Crystal & Case & Theory & Work function Φ [eV] \\
\hline
Mg3Sc3Pd2Au & thin (10-10)-oriented layer, around 12 Å in thickness, indices relative to the ordered structure's axes, outermost Mg exchanged for In & GAM & 3.6 \\